1. orthorhombic SnGa₅Mg₆ in #65: r2SCAN modulus of rigidity (G) 22.0 GPa, tensile modulus 57.9 GPa, negative ratio of transverse to axial strain 0.32, density 4.40 g/cm3, inverse volume compressibility 52.1 GPa, universal anisotropic index 0.17
2. tetragonal Be(NO₃)₂·4H₂O in #122: r2SCAN+rVV10 band gap pressure coefficient 6.2 meV/GPa, computed dE_g/d ln V -0.15 eV, computed V(∂E_g^dir/∂V) -0.25 eV, inverse volume compressibility 24.6 GPa